First-principles data

tetragonal Pd9MnZr2 (space group P4/mmm) was studied in r²SCAN, where its orbital-resolved DOS at EF for Zr 4d (eV⁻¹ per Zr atom) equals 0.30, its orbital-resolved DOS at EF for Mn 3d (eV⁻¹ per Mn atom) equals 0.17 and its orbital-resolved DOS at EF for Pd 4d (eV⁻¹ per Pd atom) equals 0.16.